crystal & space group & case & functional & remark & result \\
\hline
AlGaB$_{2}$N$_{4}$ & R3m, rhombohedral & +0.5% biaxial strain in the (0001) plane & DFT-r2SCAN & - & lowest zone-centre optic mode frequency (negative when imaginary) 140.2 cm⁻¹; Tr(κ$_{L}$)/3 at 300 K 15.57 W/(m·K); 300 K lattice thermal conductivity (LTC) transverse to the c axis 17.19 W/(m·K); κ$_{l}$,avg (300 K, no isotope scattering) 15.90 W/(m·K) \\
Fe$_{7}$Pb$_{7}$F$_{34}$ & P$\bar{1}$, triclinic & - & DFT-HSE06 & - & largest absolute integrated magnetization in any Fe atomic sphere 4.09 Bohr magnetons; largest absolute integrated magnetization in any F atomic sphere 0.12 Bohr magnetons \\
Ti$_{4}$BiS$_{8}$ & C2, monoclinic & - & DFT-r2SCAN & - & main component V$_{zz}$ of the EFG tensor at Bi -9.34 ×10²¹ V/m²; η of the EFG at Bi 0.60; modulus of the bismuth nuclear quadrupole coupling e²Qq/h 95.3 MHz; highest NQR transition frequency for Bi 15.4 MHz \\
Al$_{5}$Rh$_{6}$Mg & Immm, orthorhombic & - & DFT-r2SCAN & - & average interband ε₂ between 800 and 2500 nm 20 \\
SnInSbTe4 & - & sheet & DFT-HSE06 & - & calculated energy gap 0.61 eV \\
CdGe$_{3}$I$_{8}$ & R$\bar{3}$m, rhombohedral & - & r2SCAN+rVV10 & - & volume 35.8 Å³ per atom \\
GaAg$_{4}$Sr & Cmmm, orthorhombic & - & DFT-r2SCAN & - & mean net atomic charge of Sr from Bader analysis 1.42 e; mean net atomic charge of Ag from Bader analysis -0.35 e; mean net atomic charge of Ga from Bader analysis 0.00 e \\
amorphous silicon magnesium boron oxynitride (Si$_{0.69}$Mg$_{0.23}$B$_{0.08}$O$_{1.603}$N$_{0.084}$) & - & - & r2SCAN+rVV10 & a learned potential made the glass & gravimetric density 2.448 g/cm^3; modulus of elasticity in tension 74.541 GPa; mean cation coordination number 4.050; mean bond length 1.716 angstrom; ΔE$_{f}$ -2.815 eV/atom \\